rhombohedral CaMn2SnO6 (space group R3), 600 K; r2SCAN+U; a-axis lattice thermal conductivity of a single 100 nm grain: 3.1 W/m-K; single-grain lattice thermal conductivity κ_l (b axis, 100 nm grain): 3.1 W/m-K; lattice contribution to the thermal conductivity along c within one grain of size 100 nm: 2.4 W/m-K
orthorhombic ScNiAlO4 (space group Imma), point defect V_{Sc}^0, cell size N_atoms = 28; r2SCAN+rVV10 (remark: not the ground state; doubtful: the moment doesn't fit the electron count, so bands are partly filled on this k-mesh); net spin magnetic moment per cell: 10.87 Bohr magnetons; maximum local spin moment: 1.869 Bohr magnetons
monoclinic NaPrP2S6 (space group P21/c); DFT (r2SCAN); formation energy per atom: -1.11 eV/atom
WCrPt6 (space group P4/mmm); DFT (r2SCAN); shear elastic modulus: 103 GPa; Young modulus: 273 GPa; Poisson ratio: 0.32; mass density: 19.3 g/cm³; modulus of hydrostatic compression: 256 GPa; universal anisotropic index: 0.56
monoclinic NaH2ICl8 (space group C2/m); r2SCAN+rVV10; V_zz at the Na nucleus: -0.35 ×10²¹ V/m²; sodium electric field gradient (EFG) asymmetry parameter: 0.26; abs(C_Q) for Na: 0.876 MHz; highest-frequency Na NQR line: 0.443 MHz; V_zz at the H nucleus: 2.25 ×10²¹ V/m²; hydrogen electric field gradient (EFG) asymmetry parameter: 0.03
cubic Nb6PtAl (space group Pm-3); DFT-PBEsol; softest optical mode frequency at q = 0 (negative if unstable): 75.02 cm⁻¹
monoclinic Sr3TiV2O9 (space group C2); hybrid DFT (HSE06); calculated smallest direct gap: 2.02 eV
tetragonal SnO, V_{O}-Ga_{Sn} associate; hybrid DFT (HSE06); binding energy for (Ga_{Sn}-V_{O})^+ formed from Ga_{Sn}^- + V_{O}^2+ (positive means attraction): 0.71 eV; binding energy for (Ga_{Sn}-V_{O})^- formed from Ga_{Sn}^- + V_{O}^0 (positive means attraction): 0.17 eV
hexagonal Sr(OH)Cl (space group P63mc), electrons in the conduction band; r2SCAN + spin-orbit coupling; S at carrier concentration 1e+18 cm⁻³ and T = 300 K: -383 uV/K; S at carrier concentration 1e+19 cm⁻³ and T = 300 K: -194 uV/K; S at carrier concentration 1e+20 cm⁻³ and T = 300 K: -56 uV/K
cubic YbMgCd2 (space group Fm-3m); DFT (r2SCAN); Yb 5d contribution to N(E_F) in states per eV per Yb atom: 1.07; Yb 4f contribution to N(E_F) in states per eV per Yb atom: 1.27; Cd 4d contribution to N(E_F) in states per eV per Cd atom: 0.010
amorphous Si68Ca32 oxynitride with 60% N; r2SCAN+rVV10 (remark: a learned potential made the glass); ρ: 2.94 g/cm³
rhombohedral Ca3RuO6 (space group R-3), (11-20) facet, terminated by half a layer of O over Ca, 2 O, Ca, 2 O, 2 Ru, 2 O, Ca, 2 O, Ca, 2 O and 2 Ca; DFT (r2SCAN); vacuum work function: 4.54 eV